* AuSb2Xe2F12 (P-1): r2SCAN+rVV10 total magnetic moment per atom 0.0 μB per atom
* MoFeIr2 (I4/mmm): r2SCAN g(E_F) 0.60 per eV per atom
* FeSeS (Pmn21), +1.5% shear strain between [010] and [001]: PBEsol softest optical mode frequency at q = 0 (negative if unstable) 164.4 1/cm, directionally averaged lattice thermal conductivity κ_L at 300 K 30.02 W/mK, direction-averaged lattice contribution to the thermal conductivity at 300 K with every element isotopically pure 33.53 W/mK
* NbRh4Zn3 (P4/mmm): r2SCAN mean Nb Bader volume 12.0 Å3, mean Rh Bader volume 16.6 Å3, mean Zn Bader volume 10.8 Å3
* cubic Pt6GaSb (Fm-3m): HSE06 ΔH_f -0.5 eV/atom
* L21 ScNi2Sn: PBEsol with spin–orbit coupling energy below which phonons contribute half of the electrical resistivity at 77 K 11 meV
* monoclinic LiSr2GeH (P2_1/m): r2SCAN convex hull distance ΔE_hull 38 meV per atom, cohesive energy (E_coh) 2.83 eV/atom, mass per unit volume 3.55 g/cm³
* tetragonal La2ScIr4Ga3 (P-4m2): r2SCAN total DOS at the Fermi energy calculated with SOC 0.55 per eV per atom
* tetragonal LaFeCoB2 (I-4m2): r2SCAN reflectance trough wavelength 460 nm, reflectance at the dip 36 %
* monoclinic Rh6Pt (C2/m): r2SCAN imaginary part of the interband dielectric function at 3 eV 15, imaginary part of the interband dielectric function at 5 eV 4.0
* tetragonal Mg2Ru5SiB2 (P4/mbm): r2SCAN avg. Bader charge (Mg) 1.63 e, avg. Bader charge (Ru) -0.62 e, avg. Bader charge (Si) 0.48 e, avg. Bader charge (B) -0.31 e
* Ta5Sb4 (I4/m): PBEsol with spin–orbit coupling energy below which phonons contribute half of the electrical resistivity at 77 K 12 meV